Simulation summary

Within r2SCAN meta-GGA, AlFe2GaMn2Ni2 [#115] (remark: metallic, and in good metals electrons carry most of the heat) is found to have a bulk modulus divided by modulus of rigidity of 1.89, a compressional wave velocity of 5.88 km s⁻¹, a S-wave velocity V_S of 3.28 km s⁻¹, a mean sound velocity v_m of 3.65 km s⁻¹, a T_D of 475 K and a minimum lattice contribution to the thermal conductivity of 1.3 W/mK. BaAu(SeO3)2 [C2/c] was studied in r2SCAN meta-GGA, where its bulk modulus divided by modulus of rigidity equals 2.94, its compressional wave velocity equals 3.16 km s⁻¹, its S-wave velocity V_S equals 1.53 km s⁻¹, its mean sound velocity v_m equals 1.72 km s⁻¹, its T_D equals 196 K and its minimum lattice contribution to the thermal conductivity equals 0.51 W/mK. La2Rh4ZnGe3 [P-4m2] was studied in r2SCAN meta-GGA (remark: metallic, and in good metals electrons carry most of the heat), where its bulk modulus divided by modulus of rigidity equals 3.98, its compressional wave velocity equals 4.57 km s⁻¹, its S-wave velocity V_S equals 1.98 km s⁻¹, its mean sound velocity v_m equals 2.24 km s⁻¹, its T_D equals 252 K and its minimum lattice contribution to the thermal conductivity equals 0.68 W/mK. GaIn7O12 [#15] was studied in r2SCAN meta-GGA, where its bulk modulus divided by modulus of rigidity equals 2.55, its compressional wave velocity equals 6.13 km s⁻¹, its S-wave velocity V_S equals 3.11 km s⁻¹, its mean sound velocity v_m equals 3.49 km s⁻¹, its T_D equals 445 K and its minimum lattice contribution to the thermal conductivity equals 1.3 W/mK. Within r2SCAN+rVV10, Ba5GeBi2 [Pnma] is found to have a bulk modulus divided by modulus of rigidity of 1.60, a compressional wave velocity of 2.82 km s⁻¹, a S-wave velocity V_S of 1.65 km s⁻¹, a mean sound velocity v_m of 1.83 km s⁻¹, a T_D of 157 K and a minimum lattice contribution to the thermal conductivity of 0.28 W/mK. La4Rh4O11 [Pm] was studied in r2SCAN meta-GGA, where its bulk modulus divided by modulus of rigidity equals 2.79, its compressional wave velocity equals 5.73 km s⁻¹, its S-wave velocity V_S equals 2.82 km s⁻¹, its mean sound velocity v_m equals 3.17 km s⁻¹, its T_D equals 401 K and its minimum lattice contribution to the thermal conductivity equals 1.1 W/mK. Al2GeLa2 [#63] was studied in r2SCAN meta-GGA (remark: metallic, and in good metals electrons carry most of the heat), where its bulk modulus divided by modulus of rigidity equals 1.47, its compressional wave velocity equals 4.96 km s⁻¹, its S-wave velocity V_S equals 2.97 km s⁻¹, its mean sound velocity v_m equals 3.28 km s⁻¹, its T_D equals 330 K and its minimum lattice contribution to the thermal conductivity equals 0.69 W/mK. Within r2SCAN meta-GGA, Al3Ga3Zr2 [#47] (remark: metallic, and in good metals electrons carry most of the heat) is found to have a bulk modulus divided by modulus of rigidity of 2.09, a compressional wave velocity of 5.49 km s⁻¹, a S-wave velocity V_S of 2.97 km s⁻¹, a mean sound velocity v_m of 3.31 km s⁻¹, a T_D of 383 K and a minimum lattice contribution to the thermal conductivity of 0.96 W/mK. MnSbSe4 [#10] was studied in r2SCAN+rVV10 (remark: metallic, and in good metals electrons carry most of the heat), where its bulk modulus divided by modulus of rigidity equals 1.84, its compressional wave velocity equals 3.26 km s⁻¹, its S-wave velocity V_S equals 1.83 km s⁻¹, its mean sound velocity v_m equals 2.04 km s⁻¹, its T_D equals 211 K and its minimum lattice contribution to the thermal conductivity equals 0.47 W/mK. Within r2SCAN meta-GGA, InPd12Zr3 [#123] (remark: metallic, and in good metals electrons carry most of the heat) is found to have a bulk modulus divided by modulus of rigidity of 2.19, a compressional wave velocity of 5.15 km s⁻¹, a S-wave velocity V_S of 2.74 km s⁻¹, a mean sound velocity v_m of 3.06 km s⁻¹, a T_D of 362 K and a minimum lattice contribution to the thermal conductivity of 0.93 W/mK. Cu4PdZr [#216] was studied in r2SCAN meta-GGA (remark: metallic, and in good metals electrons carry most of the heat), where its bulk modulus divided by modulus of rigidity equals 2.44, its compressional wave velocity equals 5.30 km s⁻¹, its S-wave velocity V_S equals 2.73 km s⁻¹, its mean sound velocity v_m equals 3.05 km s⁻¹, its T_D equals 382 K and its minimum lattice contribution to the thermal conductivity equals 1.1 W/mK. Within r2SCAN meta-GGA, Sc2AsP [R-3m] (remark: metallic, and in good metals electrons carry most of the heat) is found to have a bulk modulus divided by modulus of rigidity of 1.50, a compressional wave velocity of 6.66 km s⁻¹, a S-wave velocity V_S of 3.96 km s⁻¹, a mean sound velocity v_m of 4.38 km s⁻¹, a T_D of 484 K and a minimum lattice contribution to the thermal conductivity of 1.1 W/mK.